Calculations on InTi₄N₃ (P6₃/mmc, hexagonal) with r²SCAN yield a net magnetization of 0.00 Bohr magnetons per atom.
With r2SCAN+rVV10, we obtain for CaCuP (P63/mmc) an E_f of -1.00 eV per atom.